First-principles data

Calculations on HgRb$_{6}$Se$_{4}$ [P6$_{3}$mc, no. 186] with r2SCAN+rVV10 yield a ρ of 4.23 g/cc, a decomposition energy ΔE$_{d}$ (compound minus competing phases) of -34 meV/atom and a cohesive energy E$_{c}$ of 2.68 eV/atom. Experimentally, it has a density of 4.19 g/cm³ (hexagonal, directly measured density).

With DFT-r2SCAN, we obtain for ZnSnN$_{2}$ (zinc tin nitride) [P$\bar{4}$m2, no. 115] a ρ of 6.54 g/cc, a decomposition energy ΔE$_{d}$ (compound minus competing phases) of 10 meV/atom and a cohesive energy E$_{c}$ of 3.63 eV/atom.

Calculations on ordered Cs$_{0.75}$Li$_{0.25}$Ge [Pnma, no. 62] with DFT-r2SCAN yield a ρ of 4.08 g/cc, a decomposition energy ΔE$_{d}$ (compound minus competing phases) of -26 meV/atom and a cohesive energy E$_{c}$ of 2.73 eV/atom.

With DFT-r2SCAN, we obtain for Cu$_{0.31}$Zr$_{0.27}$Zn$_{0.26}$Si$_{0.16}$ amorphous alloy (remark: a learned potential made the glass) a mass density of 6.971 g/cc and a ΔE$_{form}$ of -0.273 eV/atom.

With DFT-r2SCAN, we obtain for Ti5Nb2Mn9Zn2 [P1] a ρ of 6.50 g/cc, a cohesive energy E$_{c}$ of 3.85 eV/atom and a DOS at E$_{F}$ of 0.78 per eV per atom.

Calculations on MgCdZn2Te4 [I-42m] with DFT-r2SCAN yield a ρ of 5.13 g/cc, a decomposition energy ΔE$_{d}$ (compound minus competing phases) of 16 meV/atom and a cohesive energy E$_{c}$ of 2.53 eV/atom.

Calculations on ZnAu$_{2}$Cs [R$\bar{3}$m, no. 166] with DFT-r2SCAN yield a ρ of 8.30 g/cc, a decomposition energy ΔE$_{d}$ (compound minus competing phases) of 51 meV/atom, a cohesive energy E$_{c}$ of 2.53 eV/atom and a DOS at E$_{F}$ of 0.27 per eV per atom.

Calculations on a-Al$_{0.46}$Si$_{0.32}$Sr$_{0.22}$O$_{1.55}$ with a learned potential yield a mass density of 3.037 g/cc, a number density of atoms of 71.212 atoms/nm³ and an average cation coordination number of 4.740.

With DFT-r2SCAN, we obtain for half-Heusler RhScTe a ρ of 7.40 g/cc, a decomposition energy ΔE$_{d}$ (compound minus competing phases) of -83 meV/atom and a cohesive energy E$_{c}$ of 5.11 eV/atom.

With r2SCAN+rVV10, we obtain for Re$_{3}$HSe$_{4}$ [C2/m, no. 12] a ρ of 8.91 g/cc, a decomposition energy ΔE$_{d}$ (compound minus competing phases) of -43 meV/atom and a cohesive energy E$_{c}$ of 5.03 eV/atom.

Calculations on amorphous aluminum magnesium oxynitride (Al$_{0.53}$Mg$_{0.47}$O$_{0.543}$N$_{0.481}$) with r2SCAN+rVV10 (remark: a learned potential made the glass) yield a mass density of 2.916 g/cc, an elastic modulus of 156.033 GPa, an average cation coordination number of 4.234, an average bond length d$_{avg}$ of 1.953 Å and a ΔE$_{form}$ of -2.114 eV/atom.

Calculations on amorphous Al42Zr37Hf21 oxide with r2SCAN+rVV10 (remark: a learned potential made the glass) yield a mass density of 5.683 g/cc, an elastic modulus of 153 GPa, an average cation coordination number of 5.77, an average bond length d$_{avg}$ of 2.019 Å and a ΔE$_{form}$ of -3.51 eV/atom.

With DFT-PBEsol, we obtain for ordered SrCd$_{1.5}$Zn$_{0.5}$Ga$_{2}$ [P$\bar{4}$m2, no. 115] a ρ of 6.385 g/cc, a mean NN distance of 2.805 Å, a lattice parameter a of 4.408 Å, a unit-cell edge length c of 11.47 Å and a first-shell ⟨d⟩ at the Cd site of 2.696 Å.

With r2SCAN+rVV10, we obtain for amorphous Si39B26Zn23Na12 oxide (remark: a learned potential made the glass) a mass density of 2.723 g/cc, an elastic modulus of 50.216 GPa, an average cation coordination number of 3.919, an average bond length d$_{avg}$ of 1.790 Å and a ΔE$_{form}$ of -2.519 eV/atom.

With DFT-r2SCAN, we obtain for WCr2 [I4/mmm] (no spin) a ρ of 12.30 g/cc, a cohesive energy E$_{c}$ of 4.75 eV/atom and a DOS at E$_{F}$ of 0.542 per eV per atom.

With r2SCAN+rVV10, we obtain for amorphous Sb23Ag20S50Se7 (remark: a learned potential made the glass) a mass density of 4.90 g/cc.

With DFT-r2SCAN, we obtain for CoFeP$_{2}$ [Pmn2$_{1}$, no. 31] a ρ of 6.58 g/cc, a decomposition energy ΔE$_{d}$ (compound minus competing phases) of 1 meV/atom, a cohesive energy E$_{c}$ of 4.52 eV/atom and a DOS at E$_{F}$ of 0.24 per eV per atom.

With DFT-r2SCAN, we obtain for Ga$_{3}$Dy [R$\bar{3}$m, no. 166] a ρ of 8.17 g/cc, a decomposition energy ΔE$_{d}$ (compound minus competing phases) of 10 meV/atom and a DOS at E$_{F}$ of 0.27 per eV per atom.

With DFT-r2SCAN, we obtain for GaFe$_{2}$La$_{5}$ [I4/mcm, no. 140] a ρ of 6.49 g/cc, a decomposition energy ΔE$_{d}$ (compound minus competing phases) of 125 meV/atom, a cohesive energy E$_{c}$ of 4.04 eV/atom and a DOS at E$_{F}$ of 0.71 per eV per atom.

With r2SCAN+rVV10, we obtain for amorphous Ge35Sb25S40 (remark: a learned potential made the glass) a mass density of 4.32 g/cc.

Calculations on Au$_{3}$Zr$_{5}$ [P4/mmm, no. 123] with DFT-r2SCAN yield a ρ of 10.43 g/cc, a decomposition energy ΔE$_{d}$ (compound minus competing phases) of 25 meV/atom, a cohesive energy E$_{c}$ of 5.28 eV/atom and a DOS at E$_{F}$ of 0.62 per eV per atom.

Calculations on Ni$_{3}$La$_{2}$Sb$_{4}$ [P$\bar{4}$m2, no. 115] with DFT-r2SCAN yield a ρ of 7.72 g/cc.

With vdW-DF3-opt2, we obtain for Td-tungsten ditelluride a ρ of 9.39 g/cc, a decomposition energy ΔE$_{d}$ (compound minus competing phases) of -68 meV/atom and a DOS at E$_{F}$ of 0.20 per eV per atom. Experiment gives WTe2 (Pmn21) a density of 9.43 g/cm³.

Calculations on amorphous silicon yttrium oxynitride (Si$_{0.57}$Y$_{0.43}$O$_{1.107}$N$_{0.452}$) with a learned potential yield a mass density of 3.882 g/cc, a number density of atoms of 76.438 atoms/nm³ and an average cation coordination number of 5.120.

Calculations on ortho-II YBCO6.5 with DFT-r2SCAN yield a ρ of 6.28 g/cc, a cohesive energy E$_{c}$ of 5.16 eV/atom and a DOS at E$_{F}$ of 0.26 per eV per atom.

With DFT-r2SCAN, we obtain for CrTi$_{3}$N [Pm$\bar{3}$m, no. 221] a ρ of 4.94 g/cc, a decomposition energy ΔE$_{d}$ (compound minus competing phases) of 116 meV/atom, a cohesive energy E$_{c}$ of 5.22 eV/atom and a DOS at E$_{F}$ of 0.79 per eV per atom.

With DFT-r2SCAN, we obtain for Ti$_{4}$AlN$_{5}$ [I4/mmm, no. 139] a ρ of 5.16 g/cc, a decomposition energy ΔE$_{d}$ (compound minus competing phases) of 89 meV/atom, a cohesive energy E$_{c}$ of 6.42 eV/atom and a DOS at E$_{F}$ of 0.40 per eV per atom.

With DFT-r2SCAN, we obtain for Be$_{2}$MgN$_{2}$ [P$\bar{4}$m2, no. 115] a ρ of 2.71 g/cc and a cohesive energy E$_{c}$ of 4.90 eV/atom.

With DFT-r2SCAN, we obtain for PtCa$_{2}$Si$_{3}$ [P6/mmm, no. 191] a ρ of 4.83 g/cc, a decomposition energy ΔE$_{d}$ (compound minus competing phases) of -35 meV/atom, a cohesive energy E$_{c}$ of 4.82 eV/atom and a DOS at E$_{F}$ of 0.25 per eV per atom.

With r2SCAN+U, we obtain for NiLaO$_{3}$ [Imma, no. 74] a ρ of 7.17 g/cc. Measurements on NiLaO3 (perovskite, R-3c) find a density of 7.212 g/cm³ (from unit-cell volume).

Calculations on a-Si$_{0.74}$La$_{0.26}$O$_{1.87}$ with r2SCAN+rVV10 (remark: a learned potential made the glass) yield a mass density of 3.453 g/cc, an elastic modulus of 67.353 GPa, an average cation coordination number of 4.714, an average bond length d$_{avg}$ of 1.956 Å and a ΔE$_{form}$ of -3.183 eV/atom.

Calculations on rock salt silver chloride [Fm$\bar{3}$m, no. 225] with r2SCAN+rVV10 yield a ρ of 5.72 g/cc, a decomposition energy ΔE$_{d}$ (compound minus competing phases) of -49 meV/atom and a cohesive energy E$_{c}$ of 2.91 eV/atom. When it is measured, the density is 5.56 g/cm³ (cerargyrite, given as specific gravity) and the cohesive energy is 127 kcal/mol.